rock-salt zirconium mononitride (Fm-3m, No. 225)
functional: AM05
cell volume V (Z = 4): 94.18 Å³

YC2O4Br3 (C2/m)
functional: r²SCAN+rVV10
cell volume V (40 atoms): 911.6 Å³

rutile niobium dioxide
functional: DFT-PBE
cell volume V: 71.83 Å³
number of formula units Z: 2

triuranium silicide (U3Si) (I4/mmm, No. 139)
functional: DFT-PBEsol
cell volume V (16 atoms): 294.1 Å³

Ge2SnSi5 (Cm)
functional: DFT-PBEsol
cell volume V: 376.8 Å³
number of formula units Z: 2

K2NiF4-type calcium orthogermanate (I4/mmm, No. 139)
functional: mBEEF
cell volume V: 165.8 Å³
number of atoms in the cell: 14

silver(I) fluorosulfate (AgSO3F) (C2/m, No. 12)
functional: PBE+D3(BJ)
cell volume V: 352.2 Å³
number of atoms in the cell: 24

Ti2CP (P63/mmc, No. 194)
functional: DFT-PBEsol
cell volume V: 97.84 Å³
number of formula units Z: 2